Crystal; Symmetry; Functional; Result
cubic Pd6SnZr; Fm-3m; DFT (r2SCAN); "unit cell volume 511.7 Å³; number of formula units Z 4; volume per atom 15.99 Å³"
orthorhombic GaIrLa; Pnma; DFT (r2SCAN); unit cell volume (12 atoms) 250.0 Å³
PdZn2; Fddd; DFT (r2SCAN); unit cell volume (24 atoms) 335.8 Å³
tetragonal Au2GeS4Zn; I-42m; DFT (PBEsol); unit cell volume (Z = 2) 331.7 Å³